First-principles data

hexagonal In2 P2 Sr1 (P6₃/mmc) | derived from HSE06 and from an estimate of the branch point (r2SCAN+rVV10) | shifted BPE referenced to the bottom of the conduction band: -1.196 eV